DFT results

* Ge3Si [R3m, #160]: SevenNet-l3i5 (machine-learned potential) cell volume (hexagonal axes, 12 atoms) 273.4 Å³, volume per atom 22.78 Å³
* BaGe [Cmcm]: DFT (PBE) cell volume (8 atoms) 270.6 Å³
* Mo2WTaAs4 [Pmm2, #25]: PET-MAD-S 1.6 (machine-learned potential) cell volume 131.7 Å³, number of atoms in the cell 8
* AlGa3N4 [Pm, #6]: PET-OMAD-S (machine-learned potential) cell volume 89.22 Å³, number of formula units Z 1
* K2CuAuF6 [I4/mmm]: r2SCAN meta-GGA cell volume (20 atoms) 304.3 Å³
* InSnSb [P63mc]: DFT (PBEsol) cell volume (6 atoms) 173.3 Å³, volume per atom 28.88 Å³
* HgZn4Te4S [I-4]: r2SCAN meta-GGA cell volume (20 atoms) 552.8 Å³
* Cs6Sn2Bi3Sb3 [P1]: r2SCAN meta-GGA cell volume (Z = 1) 656.9 Å³
* HfGe2SiO8 [P3]: DFT (PBEsol) cell volume (Z = 1) 231.3 Å³, volume per atom 19.27 Å³
* Sm4N2S3 [C2/m, #12]: r2SCAN meta-GGA cell volume 410.8 Å³, number of formula units Z 2
* Al3Co [P42/mnm, #136]: SevenNet-l3i5 (machine-learned potential) cell volume 244.5 Å³, number of formula units Z 4, volume per atom 15.28 Å³
* RuFeSr4O8 [P4/mmm, #123]: r2SCAN meta-GGA cell volume 187.7 Å³, number of formula units Z 1
* CaTlCsO3 [Cmcm, #63]: r2SCAN0 cell volume 435.8 Å³, number of formula units Z 4
* PbSc2HfO6 [R3]: DFT (PBEsol) cell volume (hexagonal axes) 385.1 Å³, number of formula units Z 3
* TiHf3 [Pm-3m, #221]: PET-OMAD-S (machine-learned potential) cell volume 81.37 Å³, number of formula units Z 1, volume per atom 20.34 Å³
* NbMo [Pm-3m]: HSE06 hybrid DFT cell volume (2 atoms) 32.88 Å³